ScMg3Cu8 (R3m) | r²SCAN | intensity reflection coefficient at 450 nm: 57 % | intensity reflection coefficient at 550 nm: 68 % | intensity reflection coefficient at 633 nm: 72 % | intensity reflection coefficient at 650 nm: 72 %
ScZn2 (P-62m) | r²SCAN | intensity reflection coefficient at 450 nm: 50 % | intensity reflection coefficient at 550 nm: 61 % | intensity reflection coefficient at 633 nm: 59 % | intensity reflection coefficient at 650 nm: 59 %